Compound & Symmetry & Functional & Result \\
\hline
cubic HfBr4 & P-43m, No. 215 & LDA & conventional cell volume (5 atoms) 164.7 Å³ \\
cubic Al2Hf3N & P4_132, No. 213 & r2SCAN & unit cell volume 387.4 Å³; number of formula units Z 4 \\
elpasolite YKCs2F6 & - & PBE & unit-cell volume (Z = 4) 884.8 Å³; volume per atom 22.12 Å³ \\
hexagonal SnPtHo & P-62m, No. 189 & r2SCAN & unit cell volume (9 atoms) 192.1 Å³; volume per atom 21.34 Å³ \\
tetragonal Sr2Ba2GeTe2 & I-4, No. 82 & r²SCAN+rVV10 & unit cell volume (28 atoms) 1025 Å³; volume per atom 36.60 Å³ \\
monoclinic W2GdCsO8 & C2/c, No. 15 & PBE+U & unit-cell volume 702.7 Å³; number of atoms in the cell 48 \\
tetragonal Au5Sc4Sr & P4/mmm, No. 123 & r2SCAN & conventional cell volume (Z = 1) 207.2 Å³ \\
MnCuZnAl & P4mm & PET-OMat-S (machine-learned potential) & unit cell volume (12 atoms) 158.3 Å³ \\
monoclinic MgCsTeBr & P2_1/c, No. 14 & r2SCAN & unit cell volume (16 atoms) 620.6 Å³ \\
trigonal Pt6Li3Cs & P-31m, No. 162 & r2SCAN & unit cell volume 196.3 Å³; number of formula units Z 1 \\
PbLa3As3S & P-6m2 & PBEsol & unit cell volume (Z = 1) 260.5 Å³; volume per atom 32.57 Å³ \\
monoclinic CaC2N2S2 & C2/c, No. 15 & PBEsol+D3(BJ) & conventional cell volume (28 atoms) 448.4 Å³ \\
tetragonal Al6NiLa & P4/mmm, No. 123 & r2SCAN & unit cell volume (Z = 1) 148.6 Å³ \\
hexagonal ZnPtLa2Si2 & P-6m2, No. 187 & r2SCAN & cell volume V (Z = 1) 135.8 Å³; volume per atom 22.63 Å³ \\
tetragonal Co3Mn & P4/mmm, No. 123 & MEAM (force field) & unit-cell volume (Z = 1) 44.95 Å³; volume per atom 11.24 Å³ \\
rhombohedral ZrAl2SrO6 & R32, No. 155 & MACE-MPA-0 (machine-learned potential) & unit cell volume (hexagonal axes) 315.9 Å³; number of formula units Z 3 \\
tetragonal ordered Hg0.5Zn0.5Te & P-4m2, No. 115 & PET-OMat-S (machine-learned potential) & cell volume 132.2 Å³; number of atoms in the cell 4 \\
spinel Cr2FeS4 & - & OFR2 & volume of the conventional unit cell 952.0 Å³; number of atoms in the cell 56 \\
hexagonal ordered WSe0.5Te1.5 & P-6m2, No. 187 & LDA & conventional cell volume (12 atoms) 274.8 Å³ \\
tetragonal PtRh5 & P4/mmm, No. 123 & r2SCAN & volume of the conventional unit cell 83.88 Å³; number of atoms in the cell 6 \\
monoclinic Pb2CoI6 & C2/m, No. 12 & rVV10 & unit-cell volume 709.6 Å³; number of formula units Z 2 \\
Sr2ZrHfO6 & P4/mcc & MACE-MPA-0+D3(BJ) (machine-learned potential) & unit cell volume (20 atoms) 278.6 Å³ \\
bismuthinite (Bi2S3) & Pnma, No. 62 & rVV10 & cell volume (20 atoms) 520.1 Å³ \\
cubic antiperovskite Ca3NP & - & PBE & cell volume V (Z = 1) 105.5 Å³ \\
alpha-Tl2TeO3 & - & r²SCAN+rVV10 & unit cell volume (Z = 8) 937.9 Å³ \\
tetragonal Cu2AgMg & P4/mmm, No. 123 & PBEsol & unit-cell volume (4 atoms) 56.88 Å³ \\
tetragonal Zn3InAu2 & P-4m2, No. 115 & HSE06 & unit cell volume (6 atoms) 120.1 Å³; volume per atom 20.01 Å³ \\
monoclinic Cu10Pt2PdCo & Pm, No. 6 & MACE-MPA-0 (machine-learned potential) & unit cell volume 181.3 Å³; number of formula units Z 1 \\
cubic AlGaRuCo & F-43m, No. 216 & r2SCAN & unit cell volume 200.6 Å³; number of atoms in the cell 16 \\
tetragonal In4CsCl5 & I4/m, No. 87 & vdW-DF3-opt2 & unit cell volume (Z = 2) 675.4 Å³ \\
orthorhombic ordered Na0.5Li0.5CuS & Immm, No. 71 & MACE-MPA-0 (machine-learned potential) & volume of the unit cell 557.6 Å³; number of atoms in the cell 24 \\
AuCu3-type Sn3Y & - & PBE & cell volume V 105.4 Å³; number of atoms in the cell 4 \\